Calculated properties

BaMn(CO3)2 (space group R-3) by r2SCAN+U (remark: has imaginary modes) → most negative phonon frequency -52 cm⁻¹, upper limit of the phonon spectrum 1544 cm⁻¹, highest LO phonon frequency at Γ 1544 cm⁻¹
MgMnGaO₄ (space group No. 91) by DFT-HSE06 → high-frequency dielectric constant ε∞ 3.92, refr. index 1.98, birefringence 0.138, R (below Eg) 0.108, electronic contribution to the polarizability 8.53 Å³ per formula unit
La₂CuAgAs₂O₂ (space group No. 115) by DFT-r2SCAN → n(O 2p) per atom summed over filled states 4.7, occupied O 2p band center relative to the Fermi level -3.57 eV
C₈H₆N₂O₃ (space group No. 14) by r2SCAN+rVV10 → splitting of the top two valence bands 0.00 eV
Y₂MgZn (space group No. 123) by DFT-r2SCAN → elastic shear modulus 27.4 GPa, Young's modulus E 69.6 GPa, Poisson's ratio σ 0.27, ρ 4.41 g/cc, bulk modulus under hydrostatic loading 50.5 GPa, AU 2.6
C16H16O14U (space group P-1) by DFT-HSE06 → calculated minimum direct energy gap 2.90 eV, calculated band gap including spin-orbit coupling 2.72 eV, calculated minimum direct band gap with spin-orbit coupling 2.72 eV
LiMgWF6 (space group P-31c) by r2SCAN+U → net magnetic moment μ 0.00 μB/atom
SrCaSe₂ (space group No. 166), (213̄4) facet, SrCaSe₂ termination above SrCaSe₂ by r2SCAN+rVV10 → surface energy 0.79 J/m2
BeNiAl₄O₈ (space group No. 166), (011̄5) facet by r2SCAN+U (remark: may be polar) → surface energy 2.21 J/m2
zinc blende gallium mononitride (space group No. 216) by DFT-r2SCAN → Eg (r2SCAN, 300 K) 1.87 eV [experimental value: band gap = 3.23 eV (zincblende, 298 K)]
RbCd₂ScBr₈ (space group No. 12) by r2SCAN+rVV10 → electron band mass 1.40 m₀
ZrSnBi (space group P4/nmm), (100) surface, ending in ZrSnBi over ZrSnBi by r2SCAN+rVV10 → surface energy 1.31 J/m2